Task: estimate the r²SCAN on a learned potential's paths result for Be vacancy hopping in wurtzite beryllium monoxide [P6_3mc] (ion charge: 2, path: the easiest).
Answer: migration energy ΔE_m 1.39 eV

Task: estimate the r2SCAN meta-GGA result for Zn3OF4 [Cc].
Answer: single-crystal elastic constant C11 134 GPa, single-crystal elastic constant C12 100 GPa, single-crystal elastic constant C13 90.5 GPa, single-crystal elastic constant C22 158 GPa, single-crystal elastic constant C23 77.2 GPa and single-crystal elastic constant C33 137 GPa

Task: estimate the HSE06 hybrid DFT result for the (10-12) surface of CaPtF6 [P-31c] (ending in 2 F over 2 F, from the bulk band edges).
Answer: surface ionization potential 9.86 eV

Task: estimate the r2SCAN meta-GGA result for C15b-type YbCu4In.
Answer: shear modulus of elasticity 50.1 GPa, Young's modulus E 130 GPa, Poisson's ratio 0.30, ρ_calc 9.83 g cm⁻³, bulk modulus B 108 GPa and elastic anisotropy index Aᵁ 0.20
Experimentally, YbCu4In (F-43m) has a bulk modulus of 100 GPa (300 K).

Q: What does r2SCAN meta-GGA give for ZnIn2Ga9 [P4/mmm]?
A: The small-sphere absorption in water over the 400–700 nm range is 4.0 μm²/μm³ and the small-sphere absorption in water over the 700–1350 nm range is 1.0 μm²/μm³.

Task: estimate the r2SCAN meta-GGA result for Hf4SnC2Bi [P-6m2].
Answer: reflectance at 450 nm 48 %, reflectance at 550 nm 48 %, reflectance at 633 nm 52 % and reflectance at 650 nm 53 %

Q: What does r2SCAN meta-GGA give for Y2CoAl4Si2 [I4/mmm]?
A: The average net Bader charge per Y atom is 1.53 e, the average net Bader charge per Co atom is -4.47 e, the average net Bader charge per Al atom is 1.54 e and the average net Bader charge per Si atom is -2.37 e.

Q: What does r2SCAN meta-GGA give for Sc4Ga2CN [P-3m1] (remark: metallic, and in good metals electrons carry most of the heat)?
A: The Wiedemann–Franz estimate of the electron thermal conductivity in PBEsol at 300 K is 7.9 W m-1 K-1, the ratio of bulk to shear moduli (K/G) is 1.45, the compressional wave velocity is 6.82 km/s, the speed of sound (transverse waves) is 4.09 km/s, the v_m is 4.53 km/s, the Debye temperature (Θ_D) is 530 K and the minimum lattice thermal conductivity is 1.3 W m-1 K-1.

Task: estimate the r²SCAN+U+rVV10 result for NaLiCo2Cl6 [C2/c].
Answer: size of the Li NMR quadrupolar coupling C_Q 0.087 MHz, highest Li NQR frequency 0.044 MHz, electric field gradient V_zz at Co -0.89 ×10²¹ V/m², η_Q(Co) 0.27, size of the Co NMR quadrupolar coupling C_Q 9.06 MHz and highest Co NQR frequency 1.93 MHz

Task: estimate the r2SCAN meta-GGA result for SmIrIn2 [Cmcm].
Answer: product of resistivity and electron mean free path along the least favourable axis 18.4 ×10⁻¹⁶ Ω m²

Q: What does HSE06 + SOC give for electron transport in TaSbO5 [C2/c]?
A: The highest power factor normalised by the relaxation time at 600 K with a Seebeck coefficient of magnitude no less than 100 microvolts per K is 20 ×10¹⁰ W/(m K² s).

Task: estimate the r²SCAN+rVV10 result for amorphous Hf50Si50 oxynitride with 50% N (remark: a learned potential made the glass).
Answer: average Hf Born effective charge Z* 4.64 e, average N Born effective charge Z* -2.75 e, average O Born effective charge Z* -2.31 e and average Si Born effective charge Z* 3.43 e

Q: What does r²SCAN+rVV10 give for Ni2O(SO4)2·9H2O [P1]?
A: The cell volume per atom is 8.4 Å³ per atom.

Q: What does PET-OMat-S (machine-learned potential) give for HfTiMnNi [P4mm]?
A: The cell volume per atom is 14.6 Å³ per atom.

Task: estimate the r²SCAN with HSE06 band edges result for substitutional La on the Sn site (LaSn) in rutile tin(IV) oxide (remark: further charges may be stable).
Answer: (0/-1) thermodynamic transition level above the valence band edge 0.95 eV and (0/-1) thermodynamic transition level below the conduction band edge 1.89 eV

Task: estimate the rev-vdW-DF2 result for Mo3S3Se2Te [Cm].
Answer: theoretical smallest valence-to-conduction band gap at the same k-point 1.201 eV

Task: estimate the r2SCAN meta-GGA result for PdCuZn2 [Fm-3m] (in the unit cell of PdCuAl2).
Answer: avg. NN distance r_NN 2.604 Å and ⟨d⟩ from the Zn site to its 8 NNs 2.604 Å

Q: What does MGGAC give for cyclohexasulfur (elemental sulfur) (remark: doubtful)?
A: The direction-averaged hole mass m_h (harmonic mean) is 3.074 m0.

Q: What does r2SCAN meta-GGA give for LaIrSi2 [Cmcm]?
A: The reflectance at 450 nm is 39 %, the reflectance at 550 nm is 49 %, the reflectance at 633 nm is 49 % and the reflectance at 650 nm is 50 %.

Task: estimate the r²SCAN+U result for Ba2Cu2CmNbO8 [P4/mmm].
Answer: maximum spin moment within an atomic sphere 6.51 μB

Task: estimate the r²SCAN+rVV10 result for a CaBiO2I(110) slab [Cmcm] (film thickness 10.5 Å).
Answer: E_vac − E_CBM 1.95 eV

Task: estimate the r2SCAN meta-GGA result for BaCuRuO5 [P-1].
Answer: enthalpy of formation -1.47 eV/atom

Q: What does r2SCAN meta-GGA give for Hf2TiNi4Ge4 [Immm]?
A: The cell volume per atom is 14.4 Å³ per atom.

Task: estimate the r²SCAN+U result for Na2Cu2Si4O11 [P-1].
Answer: Néel temperature T_N 1.8 K, mean-field ordering temperature 24 K and Θ_CW -32 K

Q: What does r²SCAN+D3(BJ) give for oxalonitrile [Pbca] (biaxially strained by -1% in the (001) plane)?
A: The cell volume per atom is 15.8 Å³ per atom.

Task: estimate the r2SCAN meta-GGA result for FrCuS [Cmcm] (remark: without LO-TO splitting).
Answer: highest Γ-point phonon frequency 421 cm-1

Task: estimate the r²SCAN+U result for CoScO3 [Pnma].
Answer: Bader volume averaged over Co sites 7.0 Å^3, Bader volume averaged over Sc sites 8.1 Å^3 and Bader volume averaged over O sites 10.4 Å^3

Task: estimate the r²SCAN+rVV10 result for Pt(111) on a Mg2SiO4(100) substrate (remark: this method failed a lab check: a work of adhesion's change between two substrates).
Answer: interfacial work of separation 1.06 J m⁻², work of adhesion (capped at twice the metal surface energy) 1.06 J m⁻² and angle of contact 120 °

Q: What does GGA-PBEsol give for Pb2Mg2S3Se [Pmm2]?
A: The lowest Γ-point phonon frequency excluding acoustic modes (imaginary reported as negative) is -54.10 cm-1.

Q: What does r²SCAN+rVV10 give for Ca2YAgSe4 [P2/m]?
A: The effective electron mass in the b direction is 0.30 m0, the effective mass of electrons in the [101] direction is 0.34 m0 and the effective mass of electrons in the [10−1] direction is 11 m0.

Q: What does r2SCAN meta-GGA give for TaPt2Zn2 [Cmmm]?
A: The number of electrons in occupied 5d states per Ta atom is 4.1, the normalized first moment of the occupied Ta 5d projected density of states about E_F is -3.19 eV, the number of electrons in occupied 5d states per Pt atom is 9.0, the normalized first moment of the occupied Pt 5d projected density of states about E_F is -4.15 eV, the number of electrons in occupied 3d states per Zn atom is 10 and the normalized first moment of the occupied Zn 3d projected density of states about E_F is -8.05 eV.

Task: estimate the r2SCAN meta-GGA result for Ca2PtN2 [I4/mmm].
Answer: maximum spin moment within an atomic sphere 0.51 μB